{"formula": "Al2BAs3", "sg": "P3m1, #156", "case": "+0.5% uniaxial strain along [0001]", "xc": "PBEsol", "min. optical phonon freq. at Γ (imag. as negative) [1/cm]": 62.47, "directionally averaged lattice thermal conductivity κL at 300 K [W m-1 K-1]": 29.93, "κL perpendicular to c at 300 K [W m-1 K-1]": 32.10, "κL along the c axis at 300 K [W m-1 K-1]": 25.59, "mean κ_lat of the monoisotopic crystal at T = 300 K [W m-1 K-1]": 30.10}
{"formula": "MoAl2", "sg": "Cmmm, #65", "xc": "SevenNet-l3i5 (machine-learned potential)", "bulk modulus B0 [GPa]": 139}
{"formula": "Pt3Ag2", "sg": "R-3m", "xc": "r²SCAN", "ε2^inter(0.5 eV)": 65, "ε2^inter(0.75 eV)": 54, "ε2^inter(1 eV)": 40, "ε2^inter(1.25 eV)": 31, "ε2^inter(1.5 eV)": 24, "ε2^inter(2 eV)": 14}
{"formula": "CaTiTeO6", "sg": "P312", "xc": "r²SCAN", "average partial charge on calcium by Bader partitioning [e]": 1.69, "average partial charge on titanium by Bader partitioning [e]": 2.36, "average partial charge on tellurium by Bader partitioning [e]": 3.45, "average partial charge on oxygen by Bader partitioning [e]": -1.25}
{"formula": "Sn6S5", "sg": "C2/m", "case": "on the lattice of Pb6S5", "xc": "HSE06", "density of states N(E) averaged over approximately EF ± 0.4 eV [states/eV per atom]": 0.277}
{"formula": "MnRuGe", "sg": "P-62m, #189", "case": "ruthenium-99 Mössbauer spectra", "xc": "r²SCAN", "Ru isomer shift δ (vs. Ru metal) [mm/s]": -0.50, "Ru quadrupole coupling constant [mm/s]": -0.28, "EFG tensor eigenvalue Vzz for Ru [×10²¹ V/m²]": -3.59, "quadrupole asymmetry parameter for ruthenium": 0.12}
{"formula": "P6/mmm YGa2(10-11) on P-3m1 CaMg2As2(0001), fit 2", "xc": "r²SCAN+rVV10", "remark": "this method failed a lab check: work of separation", "work of separation [J m⁻²]": 1.18}
{"formula": "WPt12In3", "sg": "P4/mmm", "xc": "r²SCAN", "bulk modulus B0 [GPa]": 230}
{"formula": "Zr2BrCl3", "sg": "P-6m2, #187", "xc": "r²SCAN+rVV10 shifted to the HSE06 gap", "calculated optical absorption onset relative to Eg [eV]": 0.91, "absorption threshold for vertical transitions at α = 10 μm⁻¹ [eV]": 1.98, "ideal solar conversion efficiency of a 0.5 micron thick PV cell without phonon-assisted absorption [%]": 10.4}
{"formula": "monoclinic HfO2", "sg": "P21/c", "case": "N on O's site next to a vacancy of O", "xc": "HSE06", "(0/-) CTL above the VBM [eV]": 4.42, "(0/-) CTL below the CBM [eV]": 1.27, "(-/2-) CTL above the VBM [eV]": 5.59, "(-/2-) CTL below the CBM [eV]": 0.10}
{"formula": "KHgAuS2", "sg": "P2/c, #13", "xc": "r²SCAN with spin–orbit coupling", "SOC-induced valence-band spin splitting [meV]": 0.00, "k-linear spin-splitting coefficient of the valence band [eV Å]": 0.00, "spin-splitting energy ΔE (CB) [meV]": 0.00, "conduction-band spin-splitting coefficient α [eV Å]": 0.00}
{"formula": "IrAu3", "sg": "Pm-3m, #221", "xc": "SevenNet-0 (machine-learned potential)", "remark": "without LO-TO splitting", "highest Γ-point phonon frequency [1/cm]": 117}
{"formula": "C4H20N4O6P2Zn", "sg": "P21/c", "xc": "r²SCAN+rVV10", "C44 [GPa]": 10.7, "C55 [GPa]": 16.2, "C66 [GPa]": 6.9, "C15 [GPa]": -0.7, "C25 [GPa]": 4.2, "C35 [GPa]": 1.0}
{"formula": "La2InRhO6", "sg": "P21/c, #14", "xc": "r²SCAN", "remark": "without LO-TO splitting", "highest Γ-point phonon frequency [1/cm]": 634}
{"formula": "BaCuScTe2S", "sg": "Cmcm, #63", "xc": "GW (G0W0 from r²SCAN)", "quasiparticle residue at the top of the valence band": 0.74, "QP weight at the CBM": 0.75}
{"formula": "Rb2PdH2", "sg": "I4/mmm", "xc": "optPBE-vdW", "conduction-band effective mass [m0]": 0.35}
{"formula": "CrRh3Zn2", "sg": "P4/mmm, #123", "xc": "r²SCAN", "magnetization M [μ_B/atom]": 0.00}
{"formula": "Ba3Au8", "sg": "Immm, #71", "xc": "r²SCAN", "volume [Å³/atom]": 26.8}
{"formula": "Hf2Ti2O", "sg": "P4/mmm", "case": "+2% uniaxial strain along [110]", "xc": "HSE06", "volume [Å³/atom]": 16.3}
{"formula": "GaW on amorphous Al2O3", "xc": "r²SCAN", "remark": "a learned potential made the glass; this method failed a lab check: effective work function on HfO₂", "gate electrode EWF [eV]": 4.114}
{"formula": "C5H10Cl2CuN4", "sg": "P-1, #2", "xc": "r²SCAN+rVV10", "opposite-spin valence band edge below the VBM [eV]": 0.00, "energy separation between the spin-up and spin-down conduction band minima [eV]": 2.26}
{"formula": "HfMoB4", "sg": "Immm, #71", "xc": "HSE06", "calculated band gap Eg [eV]": 0.00}
{"formula": "MgZnO2", "sg": "Pmc21, #26", "case": "(0 1 0) facet", "xc": "r²SCAN", "surface IP [eV]": 6.51}
{"formula": "Ca2Ga2S5", "sg": "Pbca", "xc": "Boltzmann equation in r²SCAN", "relative coherence contribution to the lattice thermal conductivity at 300 K (BTE, r2SCAN) [%]": 56.40, "average phonon linewidth-to-frequency ratio at 300 K from the Boltzmann transport equation with r2SCAN [%]": 5.32}
{"formula": "Na5U2Cl12", "sg": "P-1, #2", "xc": "r²SCAN+U", "N(EF) [per eV per atom]": 0.57}
{"formula": "C7H15BF3N3O3S", "sg": "P-1", "xc": "r²SCAN+rVV10", "energy separation between the two highest valence bands [eV]": 0.00}
{"formula": "ZrZn2/AlN(0001) interface", "xc": "r²SCAN", "interfacial energy [J m⁻²]": 0.89}
{"formula": "BeGaVO4", "sg": "Cmcm, #63", "xc": "r²SCAN+U", "calculated lowest direct bandgap [eV]": 1.80}
{"formula": "Bi2Pd2O7", "sg": "Fd-3m, #227", "xc": "r²SCAN", "number of 2p electrons per oxygen atom in filled states": 4.9, "occupied O 2p band center relative to the valence band maximum [eV]": -3.59}
{"formula": "Cu2TeBr6", "sg": "R-3, #148", "xc": "r²SCAN+rVV10", "bulk modulus B0 [GPa]": 20}
{"formula": "CaPd2Si", "sg": "Pnma, #62", "xc": "r²SCAN", "real part of the dielectric function at 633 nm": 1.7, "optical dielectric constant (imaginary part, 633 nm)": 16}
{"formula": "SrRhPdSi2", "sg": "I-4m2", "xc": "r²SCAN", "N(EF) [per eV per atom]": 0.58}